formula, symmetry, theory, result
LiBC2, C2/m, r²SCAN, volume of the unit cell (16 atoms) 133.1 Å³
orthorhombic PdNiGe2, No. 31, GGA-PBEsol, volume of the unit cell (Z = 2) 116.3 Å³
trigonal BaCd2Bi2, No. 164, r²SCAN+rVV10, volume of the unit cell 170.4 Å³; number of atoms in the cell 5
olivine LiMgPO4, -, r²SCAN+D3, volume of the unit cell (28 atoms) 274.4 Å³
cubic Ni3S4, No. 227, GGA-PBEsol, volume of the unit cell (Z = 8) 805.8 Å³
rhombohedral PbFe2TiO6, No. 146, GGA-PBEsol, "volume of the unit cell (hexagonal axes, 30 atoms) 335.7 Å³"
rhombohedral MgSe2, No. 166, WC, volume of the unit cell (hexagonal axes) 221.3 Å³; number of atoms in the cell 9
MnP-type NiSi, -, GGA-PBE, volume of the unit cell (Z = 4) 97.79 Å³; volume per atom 12.22 Å³
tetragonal Sr2CuO2Se, No. 123, GGA-PBEsol, volume of the unit cell (Z = 1) 103.8 Å³; volume per atom 17.29 Å³
hexagonal LaHg2, No. 191, r²SCAN+D4, volume of the unit cell (3 atoms) 78.39 Å³
tetragonal LiCu2P2, No. 139, GGA-PBEsol, volume of the unit cell (10 atoms) 139.3 Å³
tetragonal In4Bi2SbSe, No. 121, r²SCAN, volume of the unit cell (16 atoms) 587.7 Å³
tetragonal AlSb, No. 136, GGA-PBEsol, volume of the unit cell 245.1 Å³; number of formula units Z 4; volume per atom 30.64 Å³
trigonal CdNiRhF6, No. 163, r²SCAN+U, volume of the unit cell 236.7 Å³; number of atoms in the cell 18; volume per atom 13.15 Å³
CaYRh2O6, Amm2, r²SCAN, volume of the unit cell 221.4 Å³; number of formula units Z 2
PdTe2, P-3m1, rev-vdW-DF2, volume of the unit cell 74.22 Å³; number of atoms in the cell 3